First-principles data

According to DFT (r2SCAN), CmTaO4 (space group No. 13) has a net moment of 0.00 μB per formula unit.